Computed values

According to r²SCAN, LaMgAgGe2 (I-4m2) has a cell volume (Z = 2) of 215.0 Å³.
According to GGA-PBE, orthorhombic BaCl2 (Pnma) has a cell volume of 365.3 Å³, a number of formula units Z of 4 and a volume per atom of 30.44 Å³.
At the HSE level, Pd6In3Hf2Ga (No. 65) shows a unit cell volume of 416.7 Å³, a number of formula units Z of 2 and a volume per atom of 17.36 Å³.
At the LAK level, AlWCN (No. 156) shows a conventional cell volume of 48.03 Å³ and a number of atoms in the cell of 4.
According to r²SCAN, NbCo4Ag (No. 216) has a volume of the unit cell (Z = 4) of 308.4 Å³.
At the GGA-PBE level, InF3 (No. 167) shows a unit cell volume (hexagonal axes) of 393.0 Å³, a number of atoms in the cell of 24 and a volume per atom of 16.38 Å³.
According to r²SCAN, LiBaSn3 (No. 62) has a unit cell volume of 579.6 Å³, a number of atoms in the cell of 20 and a volume per atom of 28.98 Å³.
At the r²SCAN+rVV10 level, Na3TlI4 (I4/mmm) shows a unit cell volume (48 atoms) of 1716 Å³.
At the PET-MAD-S 1.6 (machine-learned potential) level, Zn2As2O7 (No. 12) shows a unit-cell volume (22 atoms) of 260.6 Å³.
At the r²SCAN+D3(BJ) level, Bi2S2BrI (Pmm2) shows a cell volume V of 197.9 Å³ and a number of formula units Z of 1.
According to HSE, LaYGaAl (Amm2) has a unit-cell volume (Z = 2) of 216.7 Å³.
At the PBEsol+D3(BJ) level, HfTiC2 (No. 59) shows a cell volume V of 86.82 Å³ and a number of formula units Z of 2.